First-principles data

| formula | symmetry | method | remark | result |
|---|---|---|---|---|
| V3Fe | Pm-3n | r2SCAN | With all its spins parallel, the crystal lies 24 meV per spin above this order in r2SCAN, which is far more than in the model. So its spins don't follow the model, and none of these values can be relied on | mean-field transition temperature T_MF 210 K; width of the magnon spectrum 95 meV |
| Ag3BiTe4 | Pmn21 | r2SCAN+rVV10 | - | elastic modulus c44 5.9 GPa; elastic modulus c55 5.0 GPa; elastic modulus c66 4.3 GPa |
| C16H12Ag2N8 | P-1 | r2SCAN+rVV10 and r2SCAN | - | electron Fröhlich coupling constant 4.70; conduction-band polaron binding energy 93 meV; polaron mass for electrons 14 mₑ; hole–LO-phonon Fröhlich coupling α_h 3.27; hole polaron stabilization energy 64 meV; h⁺ polaron eff. mass 4.2 mₑ |
| CaBeSe2 | Cm | r2SCAN | - | V/N 23 A^3/atom |